Within r²SCAN, ordered ScGa0.8Al0.2 (P4/mmm, No. 123) is found to have an energy above hull of 55 meV/atom, a cohesive energy of 4.11 eV/atom, a states at Fermi level of 0.39 per eV per atom, an unenhanced Sommerfeld coefficient of 1.86 mJ/(mol K²) and a density of 4.71 g/cm³.

Within r²SCAN, HgCrO4 (Cmcm) is found to have a vibrational entropy (50 K) of 25.2 J/(mol K), a vibrational entropy (100 K) of 59.4 J/(mol K), a vibrational entropy (200 K) of 114.6 J/(mol K), a vibrational entropy (298 K) of 156.6 J/(mol K), a vibrational entropy (600 K) of 244.2 J/(mol K) and a vibrational entropy (1000 K) of 316.2 J/(mol K).

Sr4InS5 (I4, No. 79) was studied in r2SCAN+rVV10, where its energy above hull equals 76 meV/atom, its cohesive energy equals 4.64 eV/atom, its states at Fermi level equals 0.15 per eV per atom, its unenhanced Sommerfeld coefficient equals 3.4 mJ/(mol K²) and its density equals 3.93 g/cm³.

CoPt8 (I4/mmm, No. 139) was studied in r²SCAN, where its isochoric heat capacity (50 K) equals 88.2 J/(mol K), its isochoric heat capacity (100 K) equals 169.2 J/(mol K), its isochoric heat capacity (200 K) equals 207.9 J/(mol K), its isochoric heat capacity (298 K) equals 216.9 J/(mol K), its isochoric heat capacity (600 K) equals 222.3 J/(mol K) and its isochoric heat capacity (1000 K) equals 224.1 J/(mol K).